GeI$_3$ (Pnma, no. 62) by r²SCAN+rVV10 => magnetic moment per atom 0.00 Bohr magnetons per atom
D03 Fe$_3$Ga (Fm$\bar{3}$m, no. 225) by PBEsol => magnetic moment per atom 1.47 Bohr magnetons per atom
silver scandium chloride Ag$_2$ScCl$_7$ (C2/m, no. 12) by r²SCAN+rVV10 => magnetic moment per atom 0.00 Bohr magnetons per atom
lanthanum nickel iridium germanide LaNiIrGe$_2$ (I$\bar{4}$m2, no. 119) by r2SCAN => magnetic moment per atom 0.16 Bohr magnetons per atom
potassium barium iron oxide KBaFe$_3$O$_6$ (P2$_1$, no. 4) by r²SCAN+U => magnetic moment per atom 0.00 Bohr magnetons per atom
MgLa$_2$CoCu intermetallic (P4/mmm, no. 123), using the MgLa$_2$CoAg cell parameters by AM05 => magnetic moment per atom 0.00 Bohr magnetons per atom
Rb$_3$OsO$_4$(OH)$_2$ (P2$_1$/m, no. 11) by r2SCAN => magnetic moment per atom 0.08 Bohr magnetons per atom
2-MnP$_4$ by r²SCAN+rVV10 => magnetic moment per atom 0.00 Bohr magnetons per atom
nickel chromium oxide NiCrO$_3$ (R3c, no. 161) by r²SCAN+U => magnetic moment per atom 0.80 Bohr magnetons per atom
CaCe(CO$_3$)$_2$F (C2/c, no. 15) by r²SCAN+U => magnetic moment per atom 0.09 Bohr magnetons per atom
Ni$_4$Cu$_5$ intermetallic (I4/mmm, no. 139) by LDA => magnetic moment per atom 0.01 Bohr magnetons per atom
silver neptunium sulfide Ag$_5$NpS$_5$ (C2/m, no. 12) by r2SCAN => magnetic moment per atom 0.00 Bohr magnetons per atom
NbO2 (P-4) by r²SCANh => magnetic moment per atom 0.00 Bohr magnetons per atom
rubidium cerium actinium telluride Rb$_3$Ce$_2$AcTe$_6$ (C2/m, no. 12) by r²SCAN+rVV10 => magnetic moment per atom 0.00 Bohr magnetons per atom
lithium calcium titanium oxide Li$_2$CaTiO$_4$ (I$\bar{4}$2m, no. 121) by HSE06 => magnetic moment per atom 0.00 Bohr magnetons per atom
cesium gadolinium mercury selenide CsGdHgSe$_3$ (Cmcm, no. 63) by r²SCAN+rVV10 => magnetic moment per atom 0.00 Bohr magnetons per atom
scandium indium vanadium chloride ScInVCl$_6$ (P$\bar{3}$1c, no. 163) by r²SCAN+U+rVV10 => magnetic moment per atom 0.00 Bohr magnetons per atom
lanthanum aluminum chromium sulfide La$_3$AlCrS$_7$ (P2$_1$, no. 4) by r2SCAN => magnetic moment per atom 0.00 Bohr magnetons per atom
CdGaAsO (R-3) by r²SCAN+rVV10 => magnetic moment per atom 0.00 Bohr magnetons per atom
Hf$_3$Co$_2$Ni intermetallic (Cmmm, no. 65) by r2SCAN => magnetic moment per atom 0.09 Bohr magnetons per atom
Rb2NaVSe4 (Fddd) by r²SCAN+rVV10 => magnetic moment per atom 0.00 Bohr magnetons per atom
thallium neptunium iodide TlNpI$_6$ (C2/m, no. 12) by r²SCAN+rVV10 => magnetic moment per atom 0.00 Bohr magnetons per atom
rhombohedral NaNbO$_3$ (R3c, no. 161) by HSE06 => magnetic moment per atom 0.00 Bohr magnetons per atom
MnPt$_6$Au intermetallic (P4/mmm, no. 123) by r2SCAN => magnetic moment per atom 0.00 Bohr magnetons per atom